Compound  Space group  Theory  Result
Nb-Ru-Os compound Nb9Ru4Os3  #221  GGA-PBE  unit cell volume 260.2 Å³; number of formula units Z 1
CSi5Sn2  #35  SCAN  unit cell volume 324.7 Å³; number of formula units Z 2
AlB2P3  P-3m1  PBE+D3(BJ)  cell volume (12 atoms) 181.7 Å³; volume per atom 15.14 Å³
CoIr2B2  R-3m  r²SCAN  volume of the unit cell (hexagonal axes) 158.8 Å³; number of formula units Z 3
Zn-Cu compound ZnCu  #194  GGA-PBEsol  unit cell volume (4 atoms) 49.42 Å³
PdSnSe4 (palladium tin selenide)  #12  r2SCAN+rVV10  cell volume V (12 atoms) 280.2 Å³; volume per atom 23.35 Å³
IrS2 (iridium sulfide)  #62  r²SCAN  unit cell volume (24 atoms) 403.9 Å³; volume per atom 16.83 Å³
BiNbO4 (bismuth niobium oxide)  #36  HSE  unit cell volume 335.3 Å³; number of formula units Z 4